Calculated properties

1. Sb4O2S2TeSe (space group Cm, #8), -2% uniaxial strain along [010]: r2SCAN+D3(BJ) energy relative to the unstrained structure 2.883 meV per atom, tension-positive uniaxial stress -1.901 GPa
2. Ta2VF12 (space group P-1, #2): r2SCAN+U+rVV10 electron effective mass along a direction 13° from [001] 9.1 mₑ, me* (14° from [100]) 30 mₑ, electron effective mass at 6° from the normal to the ac plane 32 mₑ